compound, space group, functional, magnetic polarization J (spin only) [T]
YCo9Zn2, P4/mbm, r2SCAN + spin-orbit coupling, 1.12
Fe2Pd2Au, "C2/m, no. 12", r2SCAN + spin-orbit coupling, 1.12
Fe3Rh4In, "P4/mmm, no. 123", r2SCAN + spin-orbit coupling, 1.38
CoZn4, "I4/m, no. 87", r2SCAN + spin-orbit coupling, 0.18